[GGA-PBEsol] Ca2PtAu [P21/m]: Debye temperature from elastic wave velocities = 203.5 K
[r2SCAN+rVV10] C4H7LiO2 [P21/c, no. 14]: linear pressure coefficient of E_g = 25.7 meV/GPa, computed volume deformation potential of the band gap a_V = -0.32 eV, computed slope of the minimum direct gap vs. ln(V/V_0) = -0.34 eV, modulus of hydrostatic compression = 12.5 GPa
[r2SCAN+rVV10] cubic GaSb (110) deposited on cubic PbS (100): W_sep = 0.480 J/m², closest atomic contact across the interface = 2.40 Å
[LDA] rock-salt lead(II) sulfide, uniaxial [110] strain of +1%: lowest Γ-point phonon frequency excluding acoustic modes (imaginary reported as negative) = 73.61 cm⁻¹
[GGA-PBEsol] Zr3S4Se2, sheet: hole effective mass m_h* harmonically averaged over directions = 0.185 mₑ
[r2SCAN+rVV10] AlPoBr [P21/c, no. 14], T = 300 K: 100 × F_cubic/F_harmonic at classical thermal displacements = 18, percentage contribution of four-phonon processes to the scattering of heat-carrying phonons = 16, Wigner coherence term as a percentage of total κ_L = 6
[r²SCAN] CrMo6Nb [Amm2, no. 38]: absolute value of the nuclear quadrupole coupling constant of chromium = 0.237 MHz, max. NQR freq. (Cr) = 0.121 MHz
[r²SCAN] Y4RuIn2 [C2/m]: resistivity–mean free path product along the worst axis = 26.0 ×10⁻¹⁶ Ω m²